Calculated properties

At the r2SCAN+rVV10 level, P3221 SiO2(01-11) on I-42d CuInSe2(110), fit 2 shows a shortest distance across of 1.88 Å. At the r2SCAN+rVV10 level, tetragonal CaHCl(001)/cubic ZnGa₂O₄(100) shows a shortest distance across of 2.41 Å. At the r2SCAN+rVV10 level, cubic YMg(110)/monoclinic InGa₃N₄(010) [wurtzite (11-20)] shows a shortest distance across of 2.13 Å and an interface dipole of -0.499 eV. At the r2SCAN+rVV10 level, Pm-3m RuAl(100) on Fm-3m PbSe(100), fit 2 shows a shortest distance across of 2.49 Å and an interface dipole of 0.376 eV. According to r2SCAN+rVV10, face-centered cubic Ag(111)/cubic BeS(110) has a shortest distance across of 2.62 Å and an interface dipole of 0.0602 eV. According to r2SCAN+rVV10, monoclinic Pt₆Si₅(001)/cubic ZrO₂(111) has a shortest distance across of 1.68 Å and an interface dipole of 0.390 eV. At the r2SCAN+rVV10 level, P63/mmc Ti(0001) on P42/nmc ZrO2(100), fit 4 shows a shortest distance across of 1.95 Å and an interface dipole of 2.87 eV. According to r2SCAN+rVV10, Pnma PtSi(100) on Fm-3m MgO(100), fit 2 has a shortest distance across of 1.76 Å and an interface dipole of 2.39 eV. At the r2SCAN+rVV10 level, SiC(110) [F4̄3m]/cubic C(111), fit 2 shows a shortest distance across of 1.57 Å. At the r2SCAN+rVV10 level, cubic In₂O₃(100)/α-ZnAl₂S₄(100) shows a shortest distance across of 1.80 Å. At the r2SCAN+rVV10 level, hexagonal LiPd(101̄1)/hexagonal ZnO(101̄0) shows a shortest distance across of 1.86 Å and an interface dipole of -0.83 eV. At the r2SCAN+rVV10 level, cubic Fe(110)/cubic TiNiSn(110) shows a shortest distance across of 2.45 Å and an interface dipole of 0.28 eV. At the r2SCAN+rVV10 level, monoclinic HfTe₃(001)/hexagonal CdSe(112̄0) shows a shortest distance across of 3.50 Å and an interface dipole of -0.136 eV. According to r2SCAN+rVV10, tetragonal MoO₂(101)/orthorhombic Si₂N₂O(100) has a shortest distance across of 1.67 Å. According to r2SCAN+rVV10, tetragonal NbAs(001)/hexagonal Pd₂Ge(101̄0) has a shortest distance across of 2.63 Å. At the r2SCAN+rVV10 level, orthorhombic FeAl₃Si₂(110)/tetragonal K₂MgH₄(001) shows a shortest distance across of 1.73 Å and an interface dipole of 2.83 eV. According to r2SCAN+rVV10, Fm-3m TiN(100) on P63/mmc WSe2(0001) has a shortest distance across of 2.98 Å and an interface dipole of -1.23 eV. According to r2SCAN+rVV10, tetragonal CuInS₂(110)/tetragonal CdZnTe₂(100) [zincblende (110)] has a shortest distance across of 2.64 Å. At the r2SCAN+rVV10 level, Pa-3 RuS2(100) on R-3c LaAlO3(01-12) shows a shortest distance across of 2.53 Å. At the r2SCAN+rVV10 level, 413 MAX phase AlTi₄N₃(0001)/cubic Ba₂MgWO₆(111) shows a shortest distance across of 2.04 Å and an interface dipole of 4.00 eV. At the r2SCAN+rVV10 level, fcc Ni(100)/monoclinic BiVO₄(010) shows a shortest distance across of 1.89 Å and an interface dipole of -0.419 eV. According to r2SCAN+rVV10, orthorhombic V₃B₄(001)/orthorhombic FeSe₂(101) has a shortest distance across of 2.38 Å and an interface dipole of -0.382 eV. At the r2SCAN+rVV10 level, D88 Ti₅Si₃(0001)/rhombohedral Bi₂Te₃(0001) shows a shortest distance across of 2.61 Å. At the r2SCAN+rVV10 level, chalcopyrite MgGeP₂(100)/tetragonal Si₃Ge(110) [diamond structure (100)], fit 2 shows a shortest distance across of 2.31 Å. According to r2SCAN+rVV10, I-4 Zr3Te(110) on I4/mmm Ba4Sb2O(001) has a shortest distance across of 2.83 Å and an interface dipole of 1.04 eV. According to r2SCAN+rVV10, TiSi₂(010) [Cmcm]/rhombohedral Sb₂TeSe₂(0001) has a shortest distance across of 2.60 Å. At the r2SCAN+rVV10 level, CsCl-type TmTl(111)/orthorhombic Ca₂Sn(100) shows a shortest distance across of 3.08 Å and an interface dipole of 0.62 eV. According to r2SCAN+rVV10, tetragonal CoPt(100)/rhombohedral Bi₂Se₃(0001) has a shortest distance across of 2.42 Å and an interface dipole of -1.07 eV. At the r2SCAN+rVV10 level, WC-type MoP(0001)/rhombohedral RbSmO₂(0001) shows a shortest distance across of 3.29 Å and an interface dipole of 4.63 eV. At the r2SCAN+rVV10 level, orthorhombic YSi(111)/rhombohedral NaYS₂(101̄4) shows a shortest distance across of 2.80 Å and an interface dipole of 0.65 eV. At the r2SCAN+rVV10 level, P-3m1 Ta2C(0001) on P-3m1 CaMg2N2(0001), fit 2 shows a shortest distance across of 1.91 Å and an interface dipole of 2.31 eV. At the r2SCAN+rVV10 level, C2/m TaSb2(001) on F-43m CdS(110) shows a shortest distance across of 2.41 Å and an interface dipole of -0.729 eV.